DFT results

Task: estimate the EAM (force field) result for Fe₂Pt₃Ni₇ (No. 12).
Answer: conventional cell volume (Z = 2) 276.8 Å³

Task: estimate the r²SCAN result for NiRu₅Al₆ (No. 71).
Answer: conventional cell volume (Z = 2) 313.0 Å³

Task: estimate the r²SCAN+SOC result for La₃LuS₄ (No. 65).
Answer: unit cell volume 383.1 Å³, number of formula units Z 2 and volume per atom 23.94 Å³

Task: estimate the HSE result for TiMo3 (Fm-3m).
Answer: conventional cell volume (16 atoms) 244.8 Å³

Q: What does r²SCAN+rVV10 give for TiAuZnGa (No. 47)?
A: The unit cell volume (4 atoms) is 62.02 Å³.

Q: What does r²SCAN+rVV10 give for BaIn2P2 (P21/m)?
A: The unit cell volume (Z = 4) is 544.4 Å³.

Q: What does rVV10 give for CuC₂N₃ (No. 63)?
A: The unit cell volume is 322.2 Å³ and the number of formula units Z is 4.

Q: What does r²SCAN give for Nd₃Ru₂B₂N₃ (No. 139)?
A: The unit cell volume (20 atoms) is 284.4 Å³.

Q: What does GGA-PBEsol give for Tl2MgGeS4 (I-42m)?
A: The volume of the conventional unit cell (Z = 2) is 375.2 Å³.

Task: estimate the r²SCAN result for MnNbF₆ (No. 2).
Answer: cell volume (Z = 1) 117.7 Å³ and volume per atom 14.71 Å³

Q: What does PET-OMat-S+D3(BJ) (machine-learned potential) give for rock-salt AlN?
A: The volume of the unit cell is 65.32 Å³ and the number of formula units Z is 4.

Task: estimate the optB88-vdW result for Rb₃NbSe₂Te₂ (No. 42).
Answer: unit-cell volume 1267 Å³ and number of atoms in the cell 32